First-principles data

Li2ZnSnSe4 in Pc, Li vacancy, site 2a at 0.25 0.34 0.76 by r2SCAN with HSE06 band edges (remark: further charges may be stable) -> unpaired electrons (charge 0) 1, unpaired electrons (charge -1) 0.00
MgPuF6 in C2/m, no. 12 by r2SCAN+U -> electrons per atom (filled shells, Pu 6d) 1.1, band centre from the valence band top (filled shells, Pu 6d) -3.59 eV, electrons per atom (filled shells, Pu 5f) 4.6, band centre from the valence band top (filled shells, Pu 5f) -1.17 eV, electrons per atom (filled shells, F 2p) 5.6, band centre from the valence band top (filled shells, F 2p) -2.98 eV
KLi3PbO4 in P-1, no. 2 by HSE06 with spin-orbit coupling -> excess of the least direct gap over the band gap by HSE06 with spin-orbit coupling 0.09 eV, narrowing of HSE06's band gap by spin-orbit coupling -0.01 eV
YCuMnTe3 in Cmcm, no. 63 by r2SCAN+rVV10 -> bulk modulus 25 GPa
Zr3O in R-3c, no. 167, using the Zr3N cell parameters by DFT (PBEsol) (remark: doubtful) -> resistivity from phonons at 300 K (in the basal plane) 82.91 μΩ cm, resistivity from phonons at 300 K (along c) 37.30 μΩ cm, electron-phonon coupling constant λ 0.221, electrons' mean free path at 300 K 5.707 nm
Na3AgPu2S6 in C2/m by r2SCAN meta-GGA -> nearest neighbours (Pu–S) 2.69 Å, nearest neighbours (Na–S) 2.81 Å, nearest neighbours (Ag–S) 2.84 Å
La10Ga3As3 in P-62m, no. 189 by r2SCAN meta-GGA -> volume 30.2 Å³ per atom
BaNb2Co2As4 in P21/m by r2SCAN meta-GGA -> density 6.84 g/cm³, energy above competing phases 33 meV/atom, cohesive energy 4.65 eV/atom, states at Fermi level 0.48 per eV per atom